DFT results

r2SCAN+rVV10 predicts that As3Cd2CsZn2 (P4mm, tetragonal) has a formation energy relative to the convex hull of 21 meV atom⁻¹, a cohesion energy of 2.36 eV atom⁻¹ and a calculated density of 5.92 g cm⁻³.
r2SCAN gives ClF2GeK (P21/m, monoclinic) a formation energy relative to the convex hull of 52 meV atom⁻¹, a cohesion energy of 3.80 eV atom⁻¹ and a calculated density of 2.76 g cm⁻³.
r2SCAN gives CsCu3S4Ti (P21/m, monoclinic) a formation energy relative to the convex hull of 9 meV atom⁻¹, a cohesion energy of 4.20 eV atom⁻¹ and a calculated density of 4.09 g cm⁻³.
r2SCAN+U gives CrGeMnO6 (P42nm, tetragonal) a formation energy relative to the convex hull of 21 meV atom⁻¹ and a calculated density of 5.44 g cm⁻³.
r2SCAN+U gives CaCo4O8 (C2/m, monoclinic) a formation energy relative to the convex hull of 79 meV atom⁻¹ and a calculated density of 5.63 g cm⁻³.
r2SCAN+rVV10 gives AsBa6Bi2N (P21/c, monoclinic) a formation energy relative to the convex hull of 80 meV atom⁻¹, a cohesion energy of 3.73 eV atom⁻¹, a calculated density of 5.67 g cm⁻³ and an E_form (SOC) of -1.093 eV atom⁻¹.
r2SCAN+U predicts that CrLi3Mn2O6 (C2/m, monoclinic) has a formation energy relative to the convex hull of 43 meV atom⁻¹ and a calculated density of 4.30 g cm⁻³.
r2SCAN gives BaLiScSe3 (Cmcm, orthorhombic) a formation energy relative to the convex hull of 7 meV atom⁻¹, a cohesion energy of 4.55 eV atom⁻¹ and a calculated density of 4.79 g cm⁻³.
r2SCAN+rVV10 predicts that AlAs4Ca3Na3 (P63mc, hexagonal) has a formation energy relative to the convex hull of 0.0 meV atom⁻¹, a cohesion energy of 3.41 eV atom⁻¹ and a calculated density of 3.15 g cm⁻³.
r2SCAN+U predicts that CaFeLaO4 (C2221, orthorhombic) has a formation energy relative to the convex hull of 66 meV atom⁻¹ and a calculated density of 5.42 g cm⁻³.
r2SCAN predicts that La2O7Si2 (C2/m, monoclinic) has a formation energy relative to the convex hull of 62 meV atom⁻¹, a cohesion energy of 6.80 eV atom⁻¹ and a calculated density of 4.58 g cm⁻³. When La2O7Si2 (monoclinic, P21/c) is measured, the density is 4.85 g/cm³.
r2SCAN+rVV10 predicts that AsGdTe (Pnma, orthorhombic) has a formation energy relative to the convex hull of 0.0 meV atom⁻¹, a cohesion energy of 4.67 eV atom⁻¹, a calculated density of 7.79 g cm⁻³ and an E_form (SOC) of -1.378 eV atom⁻¹.
r2SCAN+rVV10 predicts that LiHgO (C2/m) has a formation energy relative to the convex hull of 124 meV atom⁻¹, a cohesion energy of 2.85 eV atom⁻¹, a calculated density of 8.74 g cm⁻³ and an E_form (SOC) of -1.124 eV atom⁻¹.
r2SCAN+rVV10 predicts that NSeSn (P21/c, monoclinic) has a formation energy relative to the convex hull of 73 meV atom⁻¹, a cohesion energy of 3.92 eV atom⁻¹, a calculated density of 4.22 g cm⁻³ and an E_form (SOC) of -0.255 eV atom⁻¹.
r2SCAN predicts that MgO4W (I41/amd, tetragonal) has a formation energy relative to the convex hull of 135 meV atom⁻¹, a cohesion energy of 6.03 eV atom⁻¹, a calculated density of 5.94 g cm⁻³ and an E_form (SOC) of -2.511 eV atom⁻¹. In the lab, MgO4W (P2/c) shows a density of 6.89 g/cm³ and a formation enthalpy of -345.2 kcal/mol (298 K).
r2SCAN+rVV10 gives Ba2OTe (P4/nmm) a formation energy relative to the convex hull of 0.0 meV atom⁻¹, a cohesion energy of 4.97 eV atom⁻¹, a calculated density of 5.48 g cm⁻³ and an E_form (SOC) of -2.516 eV atom⁻¹.